Simulation summary

## Co3Ni4 in I4/mmm
r2SCAN results
rigidity modulus: 103 GPa
E-modulus: 269 GPa
ν: 0.30
crystal density: 9.22 g/cm3
bulk modulus B: 222 GPa
universal anisotropic index: 1.4